| crystal | space group | theory | result |
|---|---|---|---|
| Li2Cs2SiO4 | P-1 | r²SCAN | conventional cell volume (Z = 2) 287.3 Å³ |
| body-centered cubic Pd | - | EAM (force field) | conventional cell volume (2 atoms) 29.41 Å³ |
| BiPbIn | P-6m2 | r²SCAN | conventional cell volume 92.64 Å³; number of atoms in the cell 3 |
| PtPd2Nb | Pmn2_1 | r²SCAN | conventional cell volume (Z = 2) 123.1 Å³; volume per atom 15.39 Å³ |
| Nb2CaO5 | Pmmn | PET-OMat-S (machine-learned potential) | conventional cell volume (16 atoms) 230.4 Å³ |
| CuAu5 | Pmmm | PET-MAD-S 1.6 (machine-learned potential) | conventional cell volume (6 atoms) 100.5 Å³; volume per atom 16.76 Å³ |
| GeTeSe | P3m1 | r2SCAN+rVV10 | conventional cell volume 76.59 Å³; number of formula units Z 1 |
| CsCl-type BiTh | - | r2SCAN+SOC | conventional cell volume (2 atoms) 60.90 Å³ |